Simulation summary

AcPdH3 [Pm-3m] by PBEsol, harmonic -> ratio of the lowest phonon gap's upper edge to its lower (1 if there is no gap) by PBEsol 1.47, zero-point energy by PBEsol 85.3 meV per atom, vibrational entropy at 298 K by PBEsol 113.0 J/(mol K), harmonic heat capacity at 298 K by PBEsol 80.0 J/(mol K)
YRhB4 [Cmmm] by PBEsol, harmonic -> ratio of the lowest phonon gap's upper edge to its lower (1 if there is no gap) by PBEsol 1.2, zero-point energy by PBEsol 84.5 meV per atom, vibrational entropy at 298 K by PBEsol 86.4 J/(mol K)
CuBO2 [I-42d] by PBEsol, harmonic -> ratio of the lowest phonon gap's upper edge to its lower (1 if there is no gap) by PBEsol 1, zero-point energy by PBEsol 91.1 meV per atom, vibrational entropy at 298 K by PBEsol 66.0 J/(mol K)
YTcSi [P4/nmm], element: Y by PBEsol, harmonic -> ratio of the lowest phonon gap's upper edge to its lower (1 if there is no gap) by PBEsol 1.39, zero-point energy by PBEsol 37.1 meV per atom, vibrational entropy at 298 K by PBEsol 92.1 J/(mol K), mean frequency of Y's vibrations by PBEsol 122 cm⁻¹, mean force constant of Y by PBEsol 87 N/m, root-mean-square displacement of Y along one axis at 0 K by PBEsol 0.0419 Å